Calculated properties

* potassium lanthanum oxide (KLaO2) (R-3m), neutral O vacancy (V_O): hybrid DFT (HSE06) total magnetic moment change ΔM upon vacancy formation 0.00 μ_B
* vanadium(IV) telluride (P-6m2): hybrid DFT (HSE06) density-of-states mass md* for holes 2.0 m_0, effective valence band density of states (300 K) 7.3e+19 cm⁻³
* hafnium silicon selenide (P4/nmm): DFT (r2SCAN) mass density 8.23 g/cc, E_hull (compound itself excluded from the hull) -38 meV/atom, cohesive energy of the solid 5.65 eV per atom, electronic density of states at the Fermi level N(EF) 0.16 per eV per atom [expt.: density 8.65 g/cm³ (tetragonal, X-ray density)]
* erbium aluminum germanide (ErAl2Ge2) (P-3m1): DFT (r2SCAN) mass density 6.00 g/cc, E_hull (compound itself excluded from the hull) -12 meV/atom, electronic density of states at the Fermi level N(EF) 0.27 per eV per atom [expt.: density 6.032 g/cm³ (Al2CaSi2 type, X-ray density, powder XRD Rietveld)]
* Zr-Zn-Al compound Zr2ZnAl (Cmmm): DFT (r2SCAN) unscreened Drude plasma energy 4.05 eV, minimum unscreened plasma energy over polarizations 2.96 eV, lowest bulk plasmon energy 15.74 eV, solar absorptance of an opaque sample 43 %, visible light transmission (VLT) through a 10 nm film 28 %, spectral width of the hyperbolic regime 0.00 eV
* CsIO3 (R3m): DFT (r2SCAN) K/μ 1.60, longitudinal wave velocity 2.91 km/s, shear wave velocity 1.70 km/s, average sound speed v_avg 1.89 km/s, Debye temperature 205 K, κ_min 0.47 W m-1 K-1
* Pt2ZrS2Se4 (P3m1): rVV10 average volume per atom 22.3 A^3/atom
* Ba-Pt-Au compound Ba6PtAu (P-31c): DFT (r2SCAN) net magnetic moment μ 0.06 μ_B/atom
* CuAg2AsO4 (P1): r2SCAN + SOC (remark: The undoped crystal's own electrons and holes change the coefficient by 10 μV/K or more up to 10¹⁸ per cm³ at 300 K, up to 10²⁰ at 600 K and up to 10²¹ at 900 K, and the second set's often at heavier doping and lower temperature too. Those values, of which some even have their sign reversed, hang on the gap, and on giving electrons and holes the same relaxation time. r2SCAN usually makes a gap too narrow. HSE06 gives these bands a gap of 1.07 eV) intrinsic σ/τ along the most conductive axis at room temperature 0.018 ×10¹⁸ per Ω m s, intrinsic σ/τ along the most conductive axis at 600 K 0.95 ×10¹⁸ per Ω m s, intrinsic σ/τ along the most conductive axis at 900 K 4.2 ×10¹⁸ per Ω m s, second-largest eigenvalue of the σ/τ tensor at zero doping and 300 K 0.0091 ×10¹⁸ per Ω m s, second-largest eigenvalue of the σ/τ tensor at zero doping and 600 K 0.48 ×10¹⁸ per Ω m s, second-largest eigenvalue of the σ/τ tensor at zero doping and 900 K 2.2 ×10¹⁸ per Ω m s
* Cu2ZnAl (P4/mmm): DFT (r2SCAN) reflectance at 450 nm 65 %, reflectance at 550 nm 61 %, reflectance at 633 nm 56 %, reflectance at 650 nm 55 %
* Sr4HfTi3O12 (Cmmm): DFT (r2SCAN) electron DOS mass mde 1.7 m_0, Nc at room temperature 5.5e+19 cm⁻³, energy separation to the next conduction band 0.16 eV, effective mass of holes 2.2 m_0, density-of-states mass md* for holes 5.4 m_0, effective valence band density of states (300 K) 3.1e+20 cm⁻³
* huntite-type gadolinium ferroborate: hybrid DFT (HSE06) ion-clamped dielectric constant 3.87, refractive index 1.97, birefringence 0.081, reflectance R (hν < Eg) 0.106, electronic polarizability 23.5 Å³ per formula unit
* Ca (100)/CaS (100) interface, lattice match 2: r2SCAN+rVV10 smallest cross-interface atomic separation 2.78 Å, interface dipole potential step ΔV 0.740 eV
* Ta8CN7 (Fm-3m): Meep, on r2SCAN 248 nm extinction ratio as a wire-grid polarizer 16.2 dB, transmittance of the wire-grid polariser at a wavelength of 248 nm 47 %
* Au5Ge2Sb2 (C2/m): DFT (r2SCAN) unscreened Drude plasma energy 4.84 eV, minimum unscreened plasma energy over polarizations 3.61 eV, lowest bulk plasmon energy 12.05 eV, plasmonic figure of merit −ε′/ε″ at 633 nm 0.60, solar absorptance of an opaque sample 32 %, visible light transmission (VLT) through a 10 nm film 23 %
* thallium vanadium oxide (Tl2VO3) (P21/m), temperature: 300: hybrid DFT (HSE06) fraction of the scattering of heat-carrying phonons arising from four-phonon (4ph) processes in an HSE06 Boltzmann transport calculation at room temperature 14.5 %, thermal-conductivity-weighted median phonon mean free path at room temperature from HSE06 BTE calculations 2.4 nm
* Ir-Pd-Zn compound Ir2PdZn8 (Immm): DFT (r2SCAN) density of states at the Fermi energy including spin-orbit interaction 0.30 per eV per atom
* FeNiNa2F7 weberite: r2SCAN+U magnetic ordering (Curie) temperature 87 K, TMF 144 K, Weiss constant θ -117 K, energy width of the spin-wave spectrum 40 meV, spin wave stiffness D 106 meV Å², exchange stiffness constant 0.93 pJ/m [expt.: Curie temperature 88 K (weberite), Curie-Weiss temperature -50 K]
* actinium zinc titanium oxide (Ac2ZnTiO6) (P4mm): DFT (r2SCAN) ab-plane effective electron mass 15 m_0, electron effective mass along c 1.3 m_0
* Fe67Ni5Si10P18 metallic glass (at.%): DFT (r2SCAN) (remark: a learned potential made the glass) ρ 6.91 g/cc
* magnesium mercury lead phosphide (MgHgPb2P4) (I-4): DFT-PBEsol softest optical mode frequency at q = 0 (negative if unstable) 42.02 cm^-1, κph ∥ c at room temperature 4.147 W m-1 K-1
* a-HfO2 covered by crystalline HfYN2, interfacial oxygen 7 nm⁻²: DFT (r2SCAN) (remark: a learned potential made the glass; this method failed its lab check) Φm,eff 5.776 eV
* Sr3FeN3 (Cmcm): DFT (r2SCAN) formation energy from the elements -0.75 eV per atom
* Zr6CCl14 (Cmce): DFT (r2SCAN) electron effective mass m* 7.90 m_0